AuAlS$_2$ in #166 by DFT-r2SCAN -> phonon contribution to the Helmholtz free energy (T = 50 K) 44 meV per atom, phonon contribution to the Helmholtz free energy (T = 100 K) 40 meV per atom, phonon contribution to the Helmholtz free energy (T = 200 K) 24 meV per atom, phonon contribution to the Helmholtz free energy (T = 298 K) -2 meV per atom, phonon contribution to the Helmholtz free energy (T = 600 K) -120 meV per atom, phonon contribution to the Helmholtz free energy (T = 1000 K) -336 meV per atom
GaSiTe$_3$ in #162 by r2SCAN+rVV10 -> phonon contribution to the Helmholtz free energy (T = 50 K) 26 meV per atom, phonon contribution to the Helmholtz free energy (T = 100 K) 20 meV per atom, phonon contribution to the Helmholtz free energy (T = 200 K) -6 meV per atom, phonon contribution to the Helmholtz free energy (T = 298 K) -43 meV per atom, phonon contribution to the Helmholtz free energy (T = 600 K) -199 meV per atom, phonon contribution to the Helmholtz free energy (T = 1000 K) -466 meV per atom
alpha-KGdW$_2$O$_8$ by DFT-r2SCAN -> phonon contribution to the Helmholtz free energy (T = 50 K) 67 meV per atom, phonon contribution to the Helmholtz free energy (T = 100 K) 65 meV per atom, phonon contribution to the Helmholtz free energy (T = 200 K) 54 meV per atom, phonon contribution to the Helmholtz free energy (T = 298 K) 35 meV per atom, phonon contribution to the Helmholtz free energy (T = 600 K) -58 meV per atom, phonon contribution to the Helmholtz free energy (T = 1000 K) -236 meV per atom
SnB$_5$O$_7$F$_3$ in #36 by DFT-r2SCAN -> phonon contribution to the Helmholtz free energy (T = 50 K) 112 meV per atom, phonon contribution to the Helmholtz free energy (T = 100 K) 111 meV per atom, phonon contribution to the Helmholtz free energy (T = 200 K) 103 meV per atom, phonon contribution to the Helmholtz free energy (T = 298 K) 90 meV per atom, phonon contribution to the Helmholtz free energy (T = 600 K) 24 meV per atom, phonon contribution to the Helmholtz free energy (T = 1000 K) -112 meV per atom
Mn3Pd20P6 in Fm-3m by DFT-r2SCAN -> phonon contribution to the Helmholtz free energy (T = 50 K) 30 meV per atom, phonon contribution to the Helmholtz free energy (T = 100 K) 25 meV per atom, phonon contribution to the Helmholtz free energy (T = 200 K) 3 meV per atom, phonon contribution to the Helmholtz free energy (T = 298 K) -29 meV per atom, phonon contribution to the Helmholtz free energy (T = 600 K) -171 meV per atom, phonon contribution to the Helmholtz free energy (T = 1000 K) -418 meV per atom
Li$_2$AgSbS$_4$ in #82 by DFT-r2SCAN -> phonon contribution to the Helmholtz free energy (T = 50 K) 40 meV per atom, phonon contribution to the Helmholtz free energy (T = 100 K) 36 meV per atom, phonon contribution to the Helmholtz free energy (T = 200 K) 18 meV per atom, phonon contribution to the Helmholtz free energy (T = 298 K) -10 meV per atom, phonon contribution to the Helmholtz free energy (T = 600 K) -135 meV per atom, phonon contribution to the Helmholtz free energy (T = 1000 K) -359 meV per atom
O3-type NaVS$_2$ by DFT-r2SCAN -> phonon contribution to the Helmholtz free energy (T = 50 K) 39 meV per atom, phonon contribution to the Helmholtz free energy (T = 100 K) 36 meV per atom, phonon contribution to the Helmholtz free energy (T = 200 K) 22 meV per atom, phonon contribution to the Helmholtz free energy (T = 298 K) -2 meV per atom, phonon contribution to the Helmholtz free energy (T = 600 K) -117 meV per atom, phonon contribution to the Helmholtz free energy (T = 1000 K) -329 meV per atom
MgSeO4 in Cmcm by DFT-r2SCAN -> phonon contribution to the Helmholtz free energy (T = 50 K) 79 meV per atom, phonon contribution to the Helmholtz free energy (T = 100 K) 78 meV per atom, phonon contribution to the Helmholtz free energy (T = 200 K) 70 meV per atom, phonon contribution to the Helmholtz free energy (T = 298 K) 56 meV per atom, phonon contribution to the Helmholtz free energy (T = 600 K) -22 meV per atom, phonon contribution to the Helmholtz free energy (T = 1000 K) -179 meV per atom
CuAuS in #63 by DFT-r2SCAN -> phonon contribution to the Helmholtz free energy (T = 50 K) 31 meV per atom, phonon contribution to the Helmholtz free energy (T = 100 K) 24 meV per atom, phonon contribution to the Helmholtz free energy (T = 200 K) -1 meV per atom, phonon contribution to the Helmholtz free energy (T = 298 K) -37 meV per atom, phonon contribution to the Helmholtz free energy (T = 600 K) -187 meV per atom, phonon contribution to the Helmholtz free energy (T = 1000 K) -446 meV per atom
Zr$_2$TlC in #194 by DFT-r2SCAN -> phonon contribution to the Helmholtz free energy (T = 50 K) 46 meV per atom, phonon contribution to the Helmholtz free energy (T = 100 K) 42 meV per atom, phonon contribution to the Helmholtz free energy (T = 200 K) 26 meV per atom, phonon contribution to the Helmholtz free energy (T = 298 K) 0.0 meV per atom, phonon contribution to the Helmholtz free energy (T = 600 K) -119 meV per atom, phonon contribution to the Helmholtz free energy (T = 1000 K) -334 meV per atom
CrP$_2$S$_7$ in #5 by r2SCAN+rVV10 -> phonon contribution to the Helmholtz free energy (T = 50 K) 48 meV per atom, phonon contribution to the Helmholtz free energy (T = 100 K) 45 meV per atom, phonon contribution to the Helmholtz free energy (T = 200 K) 29 meV per atom, phonon contribution to the Helmholtz free energy (T = 298 K) 5 meV per atom, phonon contribution to the Helmholtz free energy (T = 600 K) -108 meV per atom, phonon contribution to the Helmholtz free energy (T = 1000 K) -317 meV per atom
AgMgPO$_4$ in #82 by DFT-r2SCAN -> phonon contribution to the Helmholtz free energy (T = 50 K) 81 meV per atom, phonon contribution to the Helmholtz free energy (T = 100 K) 78 meV per atom, phonon contribution to the Helmholtz free energy (T = 200 K) 67 meV per atom, phonon contribution to the Helmholtz free energy (T = 298 K) 48 meV per atom, phonon contribution to the Helmholtz free energy (T = 600 K) -42 meV per atom, phonon contribution to the Helmholtz free energy (T = 1000 K) -213 meV per atom
orthorhombic BaSrZnP2 in Cmc21, no. 36 by r2SCAN+rVV10 -> phonon contribution to the Helmholtz free energy (T = 50 K) 29 meV per atom, phonon contribution to the Helmholtz free energy (T = 100 K) 24 meV per atom, phonon contribution to the Helmholtz free energy (T = 200 K) 3 meV per atom, phonon contribution to the Helmholtz free energy (T = 298 K) -29 meV per atom, phonon contribution to the Helmholtz free energy (T = 600 K) -170 meV per atom, phonon contribution to the Helmholtz free energy (T = 1000 K) -417 meV per atom
RbV(SO$_4$)$_2$ in #148 by r2SCAN+U -> phonon contribution to the Helmholtz free energy (T = 50 K) 90 meV per atom, phonon contribution to the Helmholtz free energy (T = 100 K) 88 meV per atom, phonon contribution to the Helmholtz free energy (T = 200 K) 78 meV per atom, phonon contribution to the Helmholtz free energy (T = 298 K) 62 meV per atom, phonon contribution to the Helmholtz free energy (T = 600 K) -20 meV per atom, phonon contribution to the Helmholtz free energy (T = 1000 K) -179 meV per atom
Rb$_2$CoO$_3$ in #64 by r2SCAN+U -> phonon contribution to the Helmholtz free energy (T = 50 K) 47 meV per atom, phonon contribution to the Helmholtz free energy (T = 100 K) 43 meV per atom, phonon contribution to the Helmholtz free energy (T = 200 K) 25 meV per atom, phonon contribution to the Helmholtz free energy (T = 298 K) -2 meV per atom, phonon contribution to the Helmholtz free energy (T = 600 K) -125 meV per atom, phonon contribution to the Helmholtz free energy (T = 1000 K) -344 meV per atom
SrGa$_2$Te$_4$ in #66 by r2SCAN+rVV10 -> phonon contribution to the Helmholtz free energy (T = 50 K) 20 meV per atom, phonon contribution to the Helmholtz free energy (T = 100 K) 13 meV per atom, phonon contribution to the Helmholtz free energy (T = 200 K) -15 meV per atom, phonon contribution to the Helmholtz free energy (T = 298 K) -55 meV per atom, phonon contribution to the Helmholtz free energy (T = 600 K) -221 meV per atom, phonon contribution to the Helmholtz free energy (T = 1000 K) -501 meV per atom
KGaPH in P3m1 by DFT-r2SCAN -> phonon contribution to the Helmholtz free energy (T = 50 K) 74 meV per atom, phonon contribution to the Helmholtz free energy (T = 100 K) 71 meV per atom, phonon contribution to the Helmholtz free energy (T = 200 K) 56 meV per atom, phonon contribution to the Helmholtz free energy (T = 298 K) 33 meV per atom, phonon contribution to the Helmholtz free energy (T = 600 K) -72 meV per atom, phonon contribution to the Helmholtz free energy (T = 1000 K) -264 meV per atom
MnPdTeO6 in P-31c by r2SCAN+U -> phonon contribution to the Helmholtz free energy (T = 50 K) 72 meV per atom, phonon contribution to the Helmholtz free energy (T = 100 K) 71 meV per atom, phonon contribution to the Helmholtz free energy (T = 200 K) 64 meV per atom, phonon contribution to the Helmholtz free energy (T = 298 K) 49 meV per atom, phonon contribution to the Helmholtz free energy (T = 600 K) -29 meV per atom, phonon contribution to the Helmholtz free energy (T = 1000 K) -188 meV per atom
Ti5Se4 in I4/m by DFT-r2SCAN -> phonon contribution to the Helmholtz free energy (T = 50 K) 36 meV per atom, phonon contribution to the Helmholtz free energy (T = 100 K) 34 meV per atom, phonon contribution to the Helmholtz free energy (T = 200 K) 18 meV per atom, phonon contribution to the Helmholtz free energy (T = 298 K) -7 meV per atom, phonon contribution to the Helmholtz free energy (T = 600 K) -128 meV per atom, phonon contribution to the Helmholtz free energy (T = 1000 K) -346 meV per atom
K$_4$SnTe$_2$Se$_2$ in #62 by r2SCAN+rVV10 -> phonon contribution to the Helmholtz free energy (T = 50 K) 18 meV per atom, phonon contribution to the Helmholtz free energy (T = 100 K) 9 meV per atom, phonon contribution to the Helmholtz free energy (T = 200 K) -21 meV per atom, phonon contribution to the Helmholtz free energy (T = 298 K) -64 meV per atom, phonon contribution to the Helmholtz free energy (T = 600 K) -238 meV per atom, phonon contribution to the Helmholtz free energy (T = 1000 K) -530 meV per atom
CoMnAlO4 in P4122 by r2SCAN+U -> phonon contribution to the Helmholtz free energy (T = 50 K) 75 meV per atom, phonon contribution to the Helmholtz free energy (T = 100 K) 74 meV per atom, phonon contribution to the Helmholtz free energy (T = 200 K) 68 meV per atom, phonon contribution to the Helmholtz free energy (T = 298 K) 56 meV per atom, phonon contribution to the Helmholtz free energy (T = 600 K) -17 meV per atom, phonon contribution to the Helmholtz free energy (T = 1000 K) -167 meV per atom
Au$_3$SnP$_7$ in #11 by DFT-r2SCAN -> phonon contribution to the Helmholtz free energy (T = 50 K) 43 meV per atom, phonon contribution to the Helmholtz free energy (T = 100 K) 39 meV per atom, phonon contribution to the Helmholtz free energy (T = 200 K) 21 meV per atom, phonon contribution to the Helmholtz free energy (T = 298 K) -5 meV per atom, phonon contribution to the Helmholtz free energy (T = 600 K) -127 meV per atom, phonon contribution to the Helmholtz free energy (T = 1000 K) -347 meV per atom
Cs$_2$RbIrCl$_6$ in #225 by r2SCAN+rVV10 -> phonon contribution to the Helmholtz free energy (T = 50 K) 23 meV per atom, phonon contribution to the Helmholtz free energy (T = 100 K) 15 meV per atom, phonon contribution to the Helmholtz free energy (T = 200 K) -15 meV per atom, phonon contribution to the Helmholtz free energy (T = 298 K) -56 meV per atom, phonon contribution to the Helmholtz free energy (T = 600 K) -225 meV per atom, phonon contribution to the Helmholtz free energy (T = 1000 K) -508 meV per atom
YMgRh$_4$In$_2$ in #123 by DFT-r2SCAN -> phonon contribution to the Helmholtz free energy (T = 50 K) 29 meV per atom, phonon contribution to the Helmholtz free energy (T = 100 K) 25 meV per atom, phonon contribution to the Helmholtz free energy (T = 200 K) 6 meV per atom, phonon contribution to the Helmholtz free energy (T = 298 K) -24 meV per atom, phonon contribution to the Helmholtz free energy (T = 600 K) -160 meV per atom, phonon contribution to the Helmholtz free energy (T = 1000 K) -400 meV per atom